With DFT-r2SCAN, we obtain for Na3CaPu2S6 [C2/m] a net moment of 0.8 μB per atom. Calculations on MoCo2Zn2 [Cmmm, #65] with DFT-r2SCAN yield a net moment of 0.0 μB per atom. Calculations on K3FeO4 [I4/mmm, #139] with DFT-HSE06 yield a net moment of 0.6 μB per atom. Calculations on NiCl2·4H2O [P21/c] with r2SCAN+U+rVV10 yield a net moment of 0.0 μB per atom. Calculations on Ir2Co3Ni3 [Pmn2_1, #31] (2 + 2 superlattice) with DFT-r2SCAN yield a net moment of 1.1 μB per atom. Calculations on Li3NpS4 [C2/c, #15] with DFT-r2SCAN yield a net moment of 0.2 μB per atom. With DFT-r2SCAN, we obtain for VTaCoSi2 [I-4m2] a net moment of 0.8 μB per atom. With r2SCAN+rVV10, we obtain for Ce2BiSbSe2 [P-4m2] a net moment of 0.0 μB per atom. Calculations on FeNi3S4 [P-43m, #215] with r2SCAN+rVV10 (remark: doubtful) yield a net moment of 0.0 μB per atom. With PBE+D3, we obtain for ZrMo2 Laves phase a net moment of 0.0 μB per atom. With DFT-r2SCAN, we obtain for Sc4HfN5 [I4/m, #87] a net moment of 0.0 μB per atom. Calculations on TaMoN2 [C2/m, #12] with DFT-r2SCAN yield a net moment of 0.0 μB per atom. With DFT (LDA), we obtain for Cr4PtGaS8 [F-43m] a net moment of 0.8 μB per atom. With r2SCAN+rVV10, we obtain for Mg2MnSe3 [Imm2] a net moment of 0.0 μB per atom. Calculations on ZrV2SeS5 [Cm] with OFR2 yield a net moment of 0.2 μB per atom. Calculations on Gd2IrO5 [C2/m, #12] with DFT-r2SCAN (remark: the magnetic order is undecided) yield a net moment of 0.0 μB per atom.